Computed values

[GGA-PBE] rhombohedral NaAgBrI in R3m: cell volume V (hexagonal axes) = 353.0 Å³, number of atoms in the cell = 12
[GGA-PBEsol] cubic aluminium antimonide (AlSb) in Pa-3: cell volume = 424.8 Å³, number of formula units Z = 8, volume per atom = 26.55 Å³
[r²SCAN] YPt2SnP in P4/nmm: unit cell volume = 195.4 Å³, number of formula units Z = 2
[r²SCAN] hexagonal Sc2AlN in P6_3/mmc: volume of the unit cell (8 atoms) = 129.0 Å³
[MACE-MPA-0 (machine-learned potential)] PbZrO3 in Amm2: volume of the conventional unit cell = 152.6 Å³, number of formula units Z = 2
[PET-MAD-S 1.6 (machine-learned potential)] tetragonal YSc2GaN4 in P4/mmm: unit cell volume (8 atoms) = 95.52 Å³
[r²SCAN] trigonal Ba2Pd in P-3m1: cell volume (Z = 1) = 140.0 Å³, volume per atom = 46.67 Å³
[r²SCAN] Al2InSb3 in Cmc21: volume of the unit cell (24 atoms) = 750.1 Å³, volume per atom = 31.25 Å³
[rVV10] CH3N3O2Se in P-1: unit cell volume = 235.8 Å³, number of formula units Z = 2, volume per atom = 11.79 Å³
[r²SCAN] hexagonal VMo2P3 in P-62m: volume of the unit cell = 84.12 Å³, number of formula units Z = 1
[optB86b-vdW] hexagonal thallium bismuth disulfide (TlBiS2) in P6_3/mmc: unit cell volume = 215.4 Å³, number of formula units Z = 2
[rev-vdW-DF2] WMoTe4 in C2/m: unit cell volume = 609.9 Å³, number of formula units Z = 4, volume per atom = 25.41 Å³